At the LDA level, pseudo-hollandite TlCr5Se8 shows a cell volume of 515.2 Å³ and a number of atoms in the cell of 28.
At the r2SCANh+SOC level, CsNbS2 [P-6m2] shows a cell volume (Z = 1) of 89.71 Å³.
At the PET-OMat-S+D3(BJ) (machine-learned potential) level, In2GaTeSe2 [Cm] shows a volume of the conventional unit cell of 708.7 Å³ and a number of formula units Z of 4.
At the r2SCAN level, TlLuF6 [R-3] shows a unit cell volume (hexagonal axes) of 406.8 Å³ and a number of formula units Z of 3.
According to r2SCAN, MgGeAs2 [R-3m] has a conventional cell volume (hexagonal axes) of 238.8 Å³ and a number of formula units Z of 3.
At the EAM (force field) level, TiTa2Mo3 [Cmm2] shows a unit cell volume of 200.1 Å³ and a number of atoms in the cell of 12.
According to PET-OMat-S (machine-learned potential), In3Ga5Al2As10 [Pm, no. 6] has a conventional cell volume (20 atoms) of 508.7 Å³ and a volume per atom of 25.43 Å³.
At the PET-OMat-S (machine-learned potential) level, CoSb2 [Pnnm, no. 58] shows a conventional cell volume (6 atoms) of 122.8 Å³ and a volume per atom of 20.46 Å³.
At the SevenNet-0 (machine-learned potential) level, CTi2O6 [C222, no. 21] shows a volume of the conventional unit cell of 277.5 Å³ and a number of atoms in the cell of 18.
According to r2SCAN, NpCoGe [P-1, no. 2] has a cell volume (Z = 2) of 113.6 Å³ and a volume per atom of 18.93 Å³.
At the r2SCAN level, B2 WMo [Pm-3m] shows a unit-cell volume of 31.52 Å³ and a number of formula units Z of 1.
According to r2SCAN+U, Ba3GdFe2O9 [P3m1, no. 156] has a cell volume V of 426.9 Å³, a number of atoms in the cell of 30 and a volume per atom of 14.23 Å³.
According to PBEsol, Mo2CoNi2 [I4mm, no. 107] has a cell volume (Z = 2) of 123.3 Å³ and a volume per atom of 12.33 Å³.
According to PBE, CuFeSe2 [P-42m, no. 111] has a volume of the conventional unit cell of 171.4 Å³ and a number of atoms in the cell of 8.
According to HSE06, Na2SrMnP2O8 [P-3m1, no. 164] has a unit cell volume of 171.1 Å³ and a number of formula units Z of 1.
At the r2SCAN level, MgPtZn [P-62m, no. 189] shows a conventional cell volume of 149.3 Å³, a number of atoms in the cell of 9 and a volume per atom of 16.59 Å³.